Computed values

* monoclinic SbSc6Se3 (P21/m): r2SCAN total magnetic moment per formula unit 0.00 μ_B
* orthorhombic Cd3Co2FeRh3Sc3 (Imm2): PBEsol (remark: another spin order may be lower) net moment per formula unit 2.72 μB